tetragonal Hf1 O8 Zr3 (No. 121), fluorine interstitial / the study of a defect (r2SCAN, against HSE06's band edges) / defect formation enthalpy at mid-gap E$_{F}$ under the growth conditions most favourable to the defect 1.06 eV / interstitial E$_{f}$ at E$_{F}$ = E$_{g}$/2 (elemental chemical potential) -1.74 eV
orthorhombic strontium bismuth tantalum oxide (SrBi$_{2}$Ta$_{2}$O$_{9}$) (No. 36) / r2SCAN+rVV10 / strontium electric field gradient (V$_{zz}$) -2.61 ×10²¹ V/m² / asymmetry parameter of the electric field gradient at Sr 0.50 / Sr quadrupolar coupling magnitude 19.2 MHz / maximum strontium nuclear quadrupole resonance (NQR) frequency 3.14 MHz / bismuth electric field gradient (V$_{zz}$) -44.5 ×10²¹ V/m² / asymmetry parameter of the electric field gradient at Bi 0.36
orthorhombic Cs1 Dy1 Se3 Zn1 (No. 63) / hybrid DFT (HSE06) (remark: 4f levels left out) / calculated direct gap E$_{g}$^dir 3.09 eV / calculated energy gap including spin-orbit interaction 2.96 eV
tetragonal Hf1 In1 Sc1 Zn1 (No. 99) / DFT (r2SCAN) / local magnetic moment on Sc 0.22 Bohr magnetons / local magnetic moment on Hf -0.04 Bohr magnetons
Cs4KCuO2S (P4/mmm) / r2SCAN+rVV10 / mean atomic volume 32.7 Å³/atom
TlPu2F8 (C2/m) / r2SCAN+U / plasma frequency 0.32 eV / Fermi-surface rms average of v$_{F}$ 0.27 ×10⁵ m/s / figure of merit ρ$_{0λ}$ 138 ×10⁻¹⁶ Ω m² / minimum plasma frequency 0.22 eV / plasma frequency along the direction where it is highest 0.37 eV / ρλ product along the best axis 107 ×10⁻¹⁶ Ω m²
trigonal Al5 As5 Ga1 Sb1 (No. 156) / PET-OMat-S (machine-learned potential) / lowest optical phonon frequency at Γ (imaginary shown as negative) 40.68 cm^-1 / average lattice thermal conductivity at 300 K 24.17 W m-1 K-1 / κ$_{L}$ (⊥ c, 300 K) 28.63 W m-1 K-1 / lattice thermal conductivity parallel to c (300 K) 15.24 W m-1 K-1 / mean κ$_{lat}$ of the monoisotopic crystal at T = 300 K 24.35 W m-1 K-1
orthorhombic Ga1 Ni5 Pt6 (No. 71) / DFT (r2SCAN) / average Bader volume of Ni 9.9 Å³ / average Bader volume of Pt 16.7 Å³ / average Bader volume of Ga 10.1 Å³